[AM05] srebrodolskite (Fe2Ca2O5) (remark: in its own antiferromagnetic order): net magnetic moment μ = 0.0 μB/atom
[r2SCAN] RuO2F (Pnna, no. 52): C11 = 211 GPa, C12 = 24.1 GPa, C13 = 71.4 GPa, C22 = 42.2 GPa, C23 = 27.1 GPa, C33 = 109 GPa